Calculated properties

According to r²SCAN+rVV10, Cu2 Fe1 I4 [I-42m, tetragonal] has a largest atomic moment of 3.39 μB, a magnetisation of 0.00 T and a lead of parallel spins over the best other order of -8 meV per magnetic atom. At the DFT-r2SCAN level, Au1 Ba4 Pd3 [Pmm2, orthorhombic] shows a nearest neighbours (Pd–Au) of 2.92 Å, a nearest neighbours (Pd–Pd) of 2.94 Å and a nearest neighbours (Ba–Pd) of 3.28 Å. According to r²SCAN+U+rVV10, C2H9CoNO7P2 [P-1] has an energy above hull of 89 meV/atom and a density of 2.42 g/cm³. At the DFT-r2SCAN level, Au1 F9 K3 Li2 [C2/m, monoclinic] shows a volume of 14 Å³ per atom.